Simulation summary

At the SevenNet-0 (machine-learned potential) level, willemite-II Si3N4 [I-43d] shows a cell volume (28 atoms) of 272.5 Å³. At the SevenNet-l3i5 (machine-learned potential) level, β-TiPt shows a conventional cell volume of 32.15 Å³ and a number of formula units Z of 1. According to hybrid DFT (HSE06), Ba₂AuSi [R3m, no. 160] has a conventional cell volume (hexagonal axes, 12 atoms) of 481.4 Å³. At the rVV10 level, K3Nb2AsSe11 [Cc] shows a unit cell volume of 1926 Å³ and a number of atoms in the cell of 68. At the DFT (r2SCAN) level, palmierite-type Ba₃Nb₂O₈ shows a unit-cell volume (hexagonal axes) of 679.8 Å³ and a number of formula units Z of 3. At the DFT (r2SCAN) level, Hf₂ZnN [Cmcm, no. 63] shows a unit cell volume (Z = 4) of 239.4 Å³. At the MS0 level, In₅Al₂GaN₈ [Cm, no. 8] shows a unit cell volume of 437.2 Å³ and a number of atoms in the cell of 32. At the DFT (r2SCAN) level, LaSc₇Au₈Ge₈ [P3m1, no. 156] shows a unit cell volume (Z = 1) of 463.7 Å³.